Simulation summary

According to r2SCAN+rVV10, LuCuOTe (P4/nmm) has a unit cell volume of 141.3 Å³ and a number of atoms in the cell of 8.